At the mBEEF level, CuSrGe in P6̄m2 shows a volume of the conventional unit cell of 71.28 Å³, a number of formula units Z of 1 and a volume per atom of 23.76 Å³.